- a-Mg<sub>61</sub>Ta<sub>32</sub>Ni<sub>7</sub>: r²SCAN (remark: a learned potential made the glass; the alloy has partly unmixed; some cells are partly ordered) mass density 6.31 g/cm³
- In<sub>2</sub>MnSeS<sub>3</sub> (space group No. 1), temperature: 600 K: r²SCAN+rVV10 median heat-carrier MFP 42 nm, median speed of heat-carrying phonons 2.1 km s⁻¹, median lifetime of heat-carrying phonons 19 ps
- Au<sub>2</sub>La<sub>6</sub>PN (space group No. 14): r²SCAN+rVV10 computed bandgap 0.00 eV
- Ag<sub>3</sub>Ni<sub>12</sub>Fe (space group No. 123): PET-OMat-S (machine-learned potential) ΔH<sub>f</sub> 0.15 eV/atom